Simulation summary

TiWCr2 [Fm-3m]
functional: PBEsol
E_form: 0.0 eV per atom

Zr3RhGa5 [P-62m]
functional: r²SCAN
E_form: -0.7 eV per atom

MgCrO4 [Cmcm], Al on Mg's site
functional: r2SCAN with HSE06 band edges
remark: further charges may be stable
zero-phonon line (ZPL) for hole capture at q = 0: 2.62 eV
E_rel (h⁺ capture at q = 0): 0.76 eV
⟨ħω⟩ (h⁺ capture, initial q = 0): 92 meV
lower limit on the Huang–Rhys factor for hole capture by a center of charge 0: 8.2
classical hole capture barrier from the configuration coordinate diagram (initial charge 0): 1.15 eV
luminescence peak if a centre of charge 0 captures a hole radiatively: 1.87 eV

BiRh2SbSe2 [P21], temperature: 300
functional: Boltzmann equation in PET-MAD, on a structure that the potential relaxed and DFT didn't
proportion of lattice thermal conductivity due to interband phonon tunnelling at 300 K (Boltzmann transport, machine-learned interatomic potential): 0.77 %
relative weight of the four-phonon channel in the scattering of phonons that carry heat, from MLIP-based Boltzmann transport at 300 K: 2.9 %
phonon mean-free-path at a normalised accumulated thermal conductivity of 0.5 at 300 K (Peierls–Boltzmann equation, ML interatomic potential): 98.0 nm
κ_lat (a axis, 300 K, MLIP-BTE): 9.10 W/m-K
MLIP-BTE κ_l ∥ b at 300 K: 9.90 W/m-K
c-axis phonon thermal conductivity κ_ph at T = 300 K (Boltzmann transport equation, MLFF): 9.50 W/m-K

scandium sesquiselenide [C2/m]
functional: r²SCAN
single-crystal elastic constant C44: 35.3 GPa
single-crystal elastic constant C55: 35.8 GPa
single-crystal elastic constant C66: 37.9 GPa
single-crystal elastic constant C15: -4.3 GPa
single-crystal elastic constant C25: 5.7 GPa
single-crystal elastic constant C35: 0.3 GPa

TbNi4Au [F-43m]
functional: r²SCAN
remark: metallic, and in good metals electrons carry most of the heat
Pugh ratio (K/G): 2.29
longitudinal wave speed c_L: 4.65 km s⁻¹
transverse speed of sound: 2.44 km s⁻¹
mean sound speed: 2.73 km s⁻¹
Debye temp.: 339 K
lower limit of lattice thermal conductivity: 0.92 W/m-K

LuTeCl [Pmmn]
functional: r2SCAN+rVV10
energy above the convex hull: 40 meV per atom
energy of cohesion: 4.79 eV per atom
mass density: 6.01 g/cm³
heat of formation with spin-orbit effects included: -1.978 eV per atom

ThPtIn [P-62m]
functional: r²SCAN
remark: metallic, and in good metals electrons carry most of the heat
electron thermal conductivity at 300 K via the Wiedemann–Franz relation (PBEsol including spin–orbit interaction): 15 W/m-K
Pugh ratio (K/G): 2.58
longitudinal wave speed c_L: 3.81 km s⁻¹
transverse speed of sound: 1.93 km s⁻¹
mean sound speed: 2.16 km s⁻¹
Debye temp.: 225 K
lower limit of lattice thermal conductivity: 0.52 W/m-K

Ti4NiZn [P4/mmm]
functional: r²SCAN
E_form: -0.2 eV per atom

Fe2RuAl3 [P4/mmm]
functional: PBEsol+SOC
magnetic moment: 0.3 μB per atom

GdMoO4F [P21/c], Gd-155 Moessbauer spectrometry
functional: r²SCAN
gadolinium isomer shift δ_IS (rel. to source in SmPd3 matrix): 0.58 mm/s
Gd quadrupole coupling constant: 4.12 mm/s
V_zz(Gd): 9.35 ×10²¹ V/m²
EFG asymmetry parameter η at the Gd site: 0.59

W3Mo3Al2C4 [P-3m1]
functional: PET-OMat-S (machine-learned potential)
bulk modulus K: 218 GPa

V2IBr3 [C2/m]
functional: r2SCAN+U+rVV10
energy above the convex hull: 14 meV per atom
mass density: 4.65 g/cm³
heat of formation with spin-orbit effects included: -1.078 eV per atom

Y2BiO2(001)/PbSe(100)
functional: r2SCAN+rVV10
shortest distance across the interface: 2.79 Å

Y3O3Se [R-3], temp. 300 K
functional: r²SCAN
median mean free path Λ of thermal energy carriers: 61 nm
v_median of heat-carrying phonons: 3.0 km s⁻¹
κ-weighted median phonon relaxation time: 18 ps

alpha-quartz germanium(IV) oxide [P3121], aluminum atom occupying a germanium lattice site
functional: HSE06
remark: shallow levels aren't counted
highest stable charge state q_max: 1 e
lowest stable net charge: -1 e

brownmillerite barium indium oxide, hydrogen interstitial
functional: r2SCAN with HSE06 band edges
trap level E_t − E_v (-1/+1): 1.97 eV

YNi2Sb2 [P4/nmm]
functional: r²SCAN
4d-projected local density of states at the Fermi level per eV per yttrium atom: 0.44
3d-projected local density of states at the Fermi level per eV per nickel atom: 0.43
5s-projected local density of states at the Fermi level per eV per antimony atom: 0.030
5p-projected local density of states at the Fermi level per eV per antimony atom: 0.24

Bi2GaO4F [C2/m]
functional: r²SCAN
min. optical phonon freq. at Γ (imag. as negative): 37.83 cm⁻¹
orientationally averaged electronic relative permittivity ε_r,∞: 5.418
polarization-averaged long-wavelength refractive index: 2.328

Zn3Se2Te [P3m1]
functional: optPBE-vdW
bulk modulus K: 49 GPa

BaNi2Ge2 [I4/mmm], (101) face, terminated by Ge over Ni
functional: r²SCAN
azimuthally averaged tensile surface stress: 1.0 N/m

CaAl2O4 [P21/m], at 600 K
functional: r²SCAN
median mean free path Λ of thermal energy carriers: 14 nm
v_median of heat-carrying phonons: 4.8 km s⁻¹
κ-weighted median phonon relaxation time: 2.5 ps

NaSn4Se8 [P-3m1], (01-11) surface
functional: r2SCAN+rVV10
surface energy: 0.4 J m-2

MgPd8Te2 [C2/m]
functional: r²SCAN
interband imaginary permittivity ε″ at 3 eV: 11
interband imaginary permittivity ε″ at 5 eV: 5.1

RbYbHfF7 [Cmcm]
functional: r²SCAN
interband imaginary permittivity ε″ at 0.5 eV: 0.39
interband imaginary permittivity ε″ at 0.75 eV: 4.0
interband imaginary permittivity ε″ at 1 eV: 2.0
interband imaginary permittivity ε″ at 1.25 eV: 0.09
interband imaginary permittivity ε″ at 1.5 eV: 0.08
interband imaginary permittivity ε″ at 2 eV: 0.07

Mg3Hf2Zr2 [Cmmm]
functional: r²SCAN
volume-normalized absorption cross section of a small nanosphere in water (400–700 nm): 13 μm²/μm³
volume-normalized absorption cross section of a small nanosphere in water (700–1350 nm): 3.2 μm²/μm³

ordered ZnS0.25Se0.75 [P3m1], -1% equibiaxial strain in (0001)
functional: PBEsol
strain energy E_s: 1.863 meV per atom
average in-plane stress (tensile positive): -1.402 GPa

MgWSe4 [P2/c]
functional: TM
theoretical band gap: 0.0 eV

HfRhIrAl [F-43m]
functional: r²SCAN
R(450 nm): 32 %
R(550 nm): 46 %
R(633 nm): 49 %
R(650 nm): 48 %

filled skutterudite YbCo4P12
functional: r²SCAN
colour parameter L*: 72
redness (a*): -1
b*: -6
chroma C*: 6

Tl4PoBr2 [I-42d]
functional: r2SCAN+rVV10
V/N: 34 Å3/atom

Ca2YAg2Al7 [R-3m]
functional: r²SCAN
Y 4d orbital occupancy per atom: 2.1
yttrium 4d band centre (filled states only, Fermi level at zero): -2.20 eV
Ag 4d orbital occupancy per atom: 9.7
silver 4d band centre (filled states only, Fermi level at zero): -5.98 eV
Al 3p orbital occupancy per atom: 2.5
aluminum 3p band centre (filled states only, Fermi level at zero): -3.12 eV